At the SevenNet-0 (machine-learned potential) level, AgSbZr2O6 (P4/mmm, No. 123) shows a cell volume of 140.2 Å³, a number of atoms in the cell of 10 and a volume per atom of 14.02 Å³.
According to DFT-r2SCAN, Li7Cu2N3 (R-3m) has a volume of the conventional unit cell (hexagonal axes, 36 atoms) of 384.5 Å³ and a volume per atom of 10.68 Å³.
At the optB86b-vdW level, LiSbO3 (R-3, No. 148) shows a volume of the conventional unit cell (hexagonal axes) of 343.8 Å³ and a number of atoms in the cell of 30.
At the MACE-MPA-0 (machine-learned potential) level, MgCdSSe (R3m, No. 160) shows a unit cell volume (hexagonal axes) of 640.6 Å³, a number of formula units Z of 6 and a volume per atom of 26.69 Å³.
According to PET-OMat-S (machine-learned potential), Hg6Se4TeS (Cm, No. 8) has a unit cell volume of 747.4 Å³, a number of formula units Z of 2 and a volume per atom of 31.14 Å³.
According to DFT-r2SCAN, Ba2BC2N2(CN) (P21/m, No. 11) has a unit cell volume (Z = 2) of 343.8 Å³.
At the r2SCAN+U level, lithium niobate-type MgTiO3 shows a cell volume V (hexagonal axes, Z = 6) of 306.0 Å³.
According to SevenNet-l3i5 (machine-learned potential), TaZn2Tl (P4/mmm) has a unit cell volume of 70.15 Å³ and a number of formula units Z of 1.
At the DFT (LDA) level, Cs2TaBr6 (Fm-3m, No. 225) shows a volume of the conventional unit cell of 1090 Å³ and a number of formula units Z of 4.
At the SevenNet-l3i5 (machine-learned potential) level, MgHg2S3 (P3m1) shows a unit cell volume (Z = 1) of 154.6 Å³ and a volume per atom of 25.76 Å³.
At the PET-OMat-S (machine-learned potential) level, Sn2GeSiO8 (I-4, No. 82) shows a cell volume of 251.4 Å³ and a number of formula units Z of 2.
According to DFT-HSE06, K4ZnSeS2 (P-1, No. 2) has a unit cell volume (16 atoms) of 468.0 Å³.
According to DFT-r2SCAN, GeMo2O6 (P42/mnm, No. 136) has a volume of the conventional unit cell (Z = 2) of 188.6 Å³.
At the r2SCANh level, ordered Mg0.5Hg0.5GeAs2 (I-4, No. 82) shows a unit cell volume of 396.1 Å³, a number of atoms in the cell of 16 and a volume per atom of 24.76 Å³.
At the DFT-PBE level, Sn2PbSe3 (P-3m1, No. 164) shows a cell volume V (6 atoms) of 171.4 Å³ and a volume per atom of 28.56 Å³.
According to optPBE-vdW, CaAg2SiS3Se (P1) has a volume of the unit cell of 184.5 Å³ and a number of atoms in the cell of 8.
At the DFT-PBEsol level, PbAg2SnS4 (Imma, No. 74) shows a unit cell volume of 647.2 Å³, a number of atoms in the cell of 32 and a volume per atom of 20.23 Å³.
According to DFT-PBEsol, Sc2ZnIn (Fm-3m, No. 225) has a volume of the unit cell of 318.2 Å³ and a number of atoms in the cell of 16.
At the DFT-HSE06 level, MgYNi2Ga2 (C2/m, No. 12) shows a cell volume V (12 atoms) of 201.2 Å³.
According to AM05, Zn2PBr (I-42d, No. 122) has a volume of the conventional unit cell (16 atoms) of 376.8 Å³.
According to PET-OMAD-S (machine-learned potential), ZnTl2Se4 (P-42m, No. 111) has a volume of the unit cell of 192.9 Å³, a number of formula units Z of 1 and a volume per atom of 27.56 Å³.
According to rev-vdW-DF2, Si5C7 (Amm2, No. 38) has a unit cell volume (24 atoms) of 309.9 Å³.
At the DFT-r2SCAN level, SrPd5Se (P4/mmm) shows a cell volume of 126.1 Å³ and a number of formula units Z of 1.
According to DFT-r2SCAN, Li2OsSi (R-3m, No. 166) has a unit cell volume (hexagonal axes, 24 atoms) of 316.1 Å³.
At the DFT-r2SCAN level, SrCa3Si4 (Pmm2) shows a volume of the conventional unit cell of 197.9 Å³ and a number of formula units Z of 1.
At the DFT-r2SCAN level, YRuBN (P4/nmm, No. 129) shows a unit cell volume (8 atoms) of 100.8 Å³.
At the r2SCAN+rVV10 level, Cs3K (P63/mmc) shows a unit cell volume of 836.6 Å³ and a number of formula units Z of 2.
At the PET-OMat-S (machine-learned potential) level, TaV3Pd4 (I4mm, No. 107) shows a cell volume (16 atoms) of 240.2 Å³ and a volume per atom of 15.01 Å³.
According to r2SCAN+rVV10, Ga6N5As (R32, No. 155) has a unit cell volume (hexagonal axes, 36 atoms) of 547.5 Å³.
At the HSE06+D3(BJ) level, Hf3PtS7Se (P3m1, No. 156) shows a volume of the unit cell of 243.4 Å³ and a number of atoms in the cell of 12.
According to MS2, CrCu2 (I4/mmm, No. 139) (remark: not the ground state; doubtful) has a unit cell volume of 66.67 Å³ and a number of atoms in the cell of 6.
At the DFT-PBEsol level, Fe3Sn2 (R-3m, No. 166) shows a volume of the unit cell (hexagonal axes) of 463.6 Å³, a number of atoms in the cell of 30 and a volume per atom of 15.45 Å³.